{"compound": "silicon covered by Zr0.9Al0.1O1.67N0.19", "method": "dielectric-dependent PBE0", "remark": "a learned potential made the glass; this method failed its lab check", "computed dielectric film band gap (E_g) [eV]": 4.816}
{"compound": "Si3Ge covered by ZrO1.22N0.52", "method": "dielectric-dependent PBE0", "remark": "a learned potential made the glass; this method failed its lab check", "computed dielectric film band gap (E_g) [eV]": 3.942}
{"compound": "amorphous BeTiO3 on Si", "method": "dielectric-dependent PBE0", "remark": "a learned potential made the glass; this method failed its lab check", "computed dielectric film band gap (E_g) [eV]": 5.203}
{"compound": "amorphous Ge0.9Al0.1O1.67N0.19 on Si", "method": "dielectric-dependent PBE0", "remark": "a learned potential made the glass; this method failed its lab check", "computed dielectric film band gap (E_g) [eV]": 5.764}
{"compound": "single-layer molybdenum disulfide covered by Y0.7Ta0.3O1.31N0.33", "method": "dielectric-dependent PBE0", "remark": "a learned potential made the glass; this method failed its lab check", "computed dielectric film band gap (E_g) [eV]": 4.921}
{"compound": "silicon covered by Ta0.6La0.4O2.1", "method": "dielectric-dependent PBE0", "remark": "a learned potential made the glass; this method failed its lab check", "computed dielectric film band gap (E_g) [eV]": 5.866}
{"compound": "4H-SiC covered by Dy0.7La0.3O1.5", "method": "dielectric-dependent PBE0", "remark": "a learned potential made the glass; 4f levels left out", "computed dielectric film band gap (E_g) [eV]": 5.469}